Computed values

According to GGA-PBEsol, Ca1 Mg1 Se2 (space group P4/mmm, no. 123) has a formation energy of -1.60 eV per atom. According to r2SCAN+rVV10 with HSE06 band edges, an AlGaN₂ (100) [wurtzite (11-20)]/SrMg₂As₂ (0001) heterostructure has a valence offset (film less substrate) of -1.69 eV and a conduction offset (film less substrate) of 0.84 eV. According to r²SCAN, HfZrPdAg (space group P4mm) has an absorption of a small sphere in water (400 to 700 nm) of 14 μm²/μm³ and an absorption of a small sphere in water (700 to 1350 nm) of 4.2 μm²/μm³. At the HSE12 level, ordered MgS₀.₂Se₀.₈ (space group Immm, no. 71) shows a calculated band gap of 2.97 eV. At the r²SCAN level, Mg3 Y1 Zn1 (space group P2₁/m, no. 11) shows a field gradient Vzz (Y) of 5.06 ×10²¹ V/m², a field gradient's asymmetry (Y) of 0.92, a field gradient Vzz (Zn) of -1.42 ×10²¹ V/m², a field gradient's asymmetry (Zn) of 0.77, a quadrupole coupling size (Zn) of 4.19 MHz and a highest NQR line (Zn) of 1.15 MHz. According to r²SCAN, Al1 F6 Li1 Tl2 (space group Fm-3m, no. 225) has a nearest neighbours (Al–F) of 1.84 Å, a nearest neighbours (Li–F) of 2.23 Å and a nearest neighbours (Tl–F) of 2.89 Å. At the SevenNet-0+D3(BJ) (machine-learned potential) level, ordered Hf₀.₅Zr₀.₅S₂ (space group P2/m, no. 10) (uniaxial strain ∥ [010]: -3%) shows a lowest optical phonon at the zone centre (negative if imaginary) of 27.28 cm⁻¹. According to r2SCAN+rVV10, C8H18N2O4 (space group C2/m) has a nearest neighbours (H–N) of 1.06 Å, a nearest neighbours (C–H) of 1.09 Å and a nearest neighbours (C–O) of 1.26 Å. At the r2SCAN+rVV10 level, Au6 Rb2 Th1 (space group P-62m, no. 189) shows a formation energy of -0.09 eV per atom. At the r2SCAN with HSE06 band edges level, the Se(O) defect in anatase TiO₂ (space group I4₁/amd, no. 141) (in the growth environment that most promotes this defect) (remark: further charges may be stable) shows a formation energy with Fermi level at valence band top (charge +3) of -3.77 eV and a formation energy with Fermi level at valence band top (charge 0) of 2.94 eV. At the r²SCAN level, Ca1 In1 Mg1 Sn1 (space group Pmmm, no. 47) shows a field gradient Vzz (Ca) of 0.41 ×10²¹ V/m², a field gradient's asymmetry (Ca) of 0.78, a quadrupole coupling size (Ca) of 0.401 MHz, a highest NQR line (Ca) of 0.080 MHz, a field gradient Vzz (Mg) of -0.21 ×10²¹ V/m² and a field gradient's asymmetry (Mg) of 0.30. According to r²SCAN, Ag2 Cr2 Ge1 S6 (space group C2/m, no. 12) (evaluated at temperature T = 300 K) has a lattice thermal conductivity of 4.7 W/(m K), an isotopically pure lattice thermal conductivity of 4.7 W/(m K), a lattice thermal conductivity in 100 nm grains of 3.6 W/(m K), a lattice thermal diffusivity of 2.6 mm²/s, an isochoric heat capacity of 1.78 MJ/(m³ K) and a heat capacity weighted anharmonic linewidth percent of frequency of 6.1.